RhOsGdSi2 (space group I-4m2) | r2SCAN | worst-axis ρ_0λ: 22.3 ×10⁻¹⁶ Ω m²